## Ca2LaRu [Cmcm, no. 63]
r²SCAN+rVV10 results
energy above the convex hull: 29 meV atom⁻¹
cohesion energy: 3.93 eV per atom
Fermi-level density of states: 0.68 per eV per atom
band-structure Sommerfeld coefficient γ_band: 6.40 mJ/(mol K²)
density: 4.27 g/cm³

## Sr2Pd7 [R-3m, no. 166]
r2SCAN results
energy above the convex hull: 0.0 meV atom⁻¹
cohesion energy: 4.08 eV per atom
Fermi-level density of states: 0.78 per eV per atom
band-structure Sommerfeld coefficient γ_band: 16.47 mJ/(mol K²)
density: 8.89 g/cm³

## Ca2LaInTe4 [P2/m, no. 10]
r²SCAN+rVV10 results
energy above the convex hull: 100 meV atom⁻¹
cohesion energy: 4.19 eV per atom
Fermi-level density of states: 0.04 per eV per atom
band-structure Sommerfeld coefficient γ_band: 0.64 mJ/(mol K²)
density: 5.17 g/cm³
ΔEf with SOC: -1.520 eV per atom

## Co2Sn [Pnma, no. 62]
r2SCAN results
energy above the convex hull: 236 meV atom⁻¹
cohesion energy: 4.00 eV per atom
Fermi-level density of states: 0.56 per eV per atom
band-structure Sommerfeld coefficient γ_band: 3.93 mJ/(mol K²)
density: 9.46 g/cm³
ΔEf with SOC: 0.237 eV per atom

## LaSnSb3 [Pbcm, no. 57]
r²SCAN+rVV10 results
energy above the convex hull: 101 meV atom⁻¹
cohesion energy: 3.75 eV per atom
Fermi-level density of states: 0.38 per eV per atom
band-structure Sommerfeld coefficient γ_band: 4.50 mJ/(mol K²)
density: 7.05 g/cm³
ΔEf with SOC: -0.532 eV per atom

## Nd10Au3As8O10 [I4/m]
r2SCAN results
remark: 4f levels left out
energy above the convex hull: 0.0 meV atom⁻¹
Fermi-level density of states: 0.05 per eV per atom
band-structure Sommerfeld coefficient γ_band: 3.7 mJ/(mol K²)
density: 7.42 g/cm³
ΔEf with SOC: -2.388 eV per atom

## Mg3RhPd2Ga3 [P-62m, no. 189]
r2SCAN results
energy above the convex hull: 34 meV atom⁻¹
cohesion energy: 3.61 eV per atom
Fermi-level density of states: 0.36 per eV per atom
band-structure Sommerfeld coefficient γ_band: 7.56 mJ/(mol K²)
density: 6.88 g/cm³

## CaLa3Ir2 [Ibam]
r2SCAN results
energy above the convex hull: 7 meV atom⁻¹
cohesion energy: 5.31 eV per atom
Fermi-level density of states: 0.62 per eV per atom
band-structure Sommerfeld coefficient γ_band: 8.76 mJ/(mol K²)
density: 7.76 g/cm³
ΔEf with SOC: -0.602 eV per atom

## NpRu2Si2 [I4/mmm, no. 139]
r2SCAN results
energy above the convex hull: 0.0 meV atom⁻¹
cohesion energy: 6.12 eV per atom
Fermi-level density of states: 0.50 per eV per atom
band-structure Sommerfeld coefficient γ_band: 5.90 mJ/(mol K²)
density: 9.78 g/cm³
ΔEf with SOC: -0.846 eV per atom

## ScMgRh4Ga2 [P4/mmm, no. 123]
r2SCAN results
energy above the convex hull: 0.0 meV atom⁻¹
cohesion energy: 5.04 eV per atom
Fermi-level density of states: 0.22 per eV per atom
band-structure Sommerfeld coefficient γ_band: 4.08 mJ/(mol K²)
density: 8.99 g/cm³

## Y2Ni4Sn3 [Cmce, no. 64]
r2SCAN results
energy above the convex hull: 89 meV atom⁻¹
cohesion energy: 4.52 eV per atom
Fermi-level density of states: 0.49 per eV per atom
band-structure Sommerfeld coefficient γ_band: 10.44 mJ/(mol K²)
density: 7.89 g/cm³
ΔEf with SOC: -0.445 eV per atom

## TiIrZn2 [P2_1/m, no. 11]
r2SCAN results
energy above the convex hull: 40 meV atom⁻¹
cohesion energy: 4.19 eV per atom
Fermi-level density of states: 0.37 per eV per atom
band-structure Sommerfeld coefficient γ_band: 3.48 mJ/(mol K²)
density: 10.74 g/cm³
ΔEf with SOC: -0.493 eV per atom

## Sr2FeReO6 [I4/m, no. 87]
r2SCAN results
energy above the convex hull: 0.0 meV atom⁻¹
cohesion energy: 5.71 eV per atom
Fermi-level density of states: 0.26 per eV per atom
band-structure Sommerfeld coefficient γ_band: 6.2 mJ/(mol K²)
density: 6.98 g/cm³
ΔEf with SOC: -2.425 eV per atom

## Nb3Zn3N [Fd-3m, no. 227]
r2SCAN results
energy above the convex hull: 0.0 meV atom⁻¹
cohesion energy: 4.68 eV per atom
Fermi-level density of states: 0.58 per eV per atom
band-structure Sommerfeld coefficient γ_band: 9.52 mJ/(mol K²)
density: 8.28 g/cm³

## CaTi2Bi2O [P4/mmm]
r2SCAN results
energy above the convex hull: 54 meV atom⁻¹
cohesion energy: 4.44 eV per atom
Fermi-level density of states: 0.24 per eV per atom
band-structure Sommerfeld coefficient γ_band: 3.48 mJ/(mol K²)
density: 7.07 g/cm³
ΔEf with SOC: -1.280 eV per atom

## CaY5 [Amm2, no. 38]
r2SCAN results
energy above the convex hull: 44 meV atom⁻¹
cohesion energy: 3.74 eV per atom
Fermi-level density of states: 0.82 per eV per atom
band-structure Sommerfeld coefficient γ_band: 11.58 mJ/(mol K²)
density: 3.89 g/cm³

## CaPtIn4 [Cmcm]
r2SCAN results
energy above the convex hull: 7 meV atom⁻¹
cohesion energy: 3.49 eV per atom
Fermi-level density of states: 0.30 per eV per atom
band-structure Sommerfeld coefficient γ_band: 4.32 mJ/(mol K²)
density: 8.14 g/cm³
ΔEf with SOC: -0.588 eV per atom

## Sc6CoAg2 [Amm2, no. 38]
r2SCAN results
energy above the convex hull: 63 meV atom⁻¹
cohesion energy: 3.99 eV per atom
Fermi-level density of states: 0.96 per eV per atom
band-structure Sommerfeld coefficient γ_band: 20.34 mJ/(mol K²)
density: 4.80 g/cm³

## La3Mg9Ag2 [Immm, no. 71]
r2SCAN results
energy above the convex hull: 89 meV atom⁻¹
cohesion energy: 2.45 eV per atom
Fermi-level density of states: 0.75 per eV per atom
band-structure Sommerfeld coefficient γ_band: 24.8 mJ/(mol K²)
density: 3.94 g/cm³

## Hg2CrTa2S6 [C2/m, no. 12]
r²SCAN+rVV10 results
energy above the convex hull: 86 meV atom⁻¹
cohesion energy: 4.53 eV per atom
Fermi-level density of states: 0.22 per eV per atom
band-structure Sommerfeld coefficient γ_band: 5.6 mJ/(mol K²)
density: 6.65 g/cm³
ΔEf with SOC: -0.843 eV per atom

## MnIrSi [P-62m, no. 189]
r2SCAN results
energy above the convex hull: 36 meV atom⁻¹
cohesion energy: 5.69 eV per atom
Fermi-level density of states: 0.25 per eV per atom
band-structure Sommerfeld coefficient γ_band: 1.80 mJ/(mol K²)
density: 10.85 g/cm³
ΔEf with SOC: -0.665 eV per atom

## Ti4CrBi2 [I4/mcm, no. 140]
r2SCAN results
energy above the convex hull: 0.0 meV atom⁻¹
cohesion energy: 4.05 eV per atom
Fermi-level density of states: 0.25 per eV per atom
band-structure Sommerfeld coefficient γ_band: 4.06 mJ/(mol K²)
density: 7.77 g/cm³
ΔEf with SOC: -0.202 eV per atom

## Ba4PtGa4 [P4_2/nmc, no. 137]
r2SCAN results
energy above the convex hull: 68 meV atom⁻¹
cohesion energy: 3.36 eV per atom
Fermi-level density of states: 0.24 per eV per atom
band-structure Sommerfeld coefficient γ_band: 5.04 mJ/(mol K²)
density: 5.80 g/cm³
ΔEf with SOC: -0.556 eV per atom

## La2CoRh [Amm2]
r2SCAN results
energy above the convex hull: 133 meV atom⁻¹
cohesion energy: 4.84 eV per atom
Fermi-level density of states: 0.56 per eV per atom
band-structure Sommerfeld coefficient γ_band: 5.28 mJ/(mol K²)
density: 7.56 g/cm³